## SmRhGe (space group Pnma)
DFT-r2SCAN results
electron phonon coupling lambda: 0.55
three lowest branches share of lambda: 27 %
superconducting temperature without 4f moments: 1.3 K
superconducting temperature anisotropic without 4f moments: 1.4 K
superconducting temperature by McMillan's formula without 4f moments: 1.5 K
superconducting temperature by Allen and Dynes formula without 4f moments: 1.5 K

## WMo3 (space group Fm-3m)
DFT-r2SCAN results
electron phonon coupling lambda: 0.36
three lowest branches share of lambda: 24 %
superconducting temperature: 0.17 K
superconducting temperature anisotropic: 0.26 K
superconducting temperature by McMillan's formula: 0.19 K
superconducting temperature by Allen and Dynes formula: 0.19 K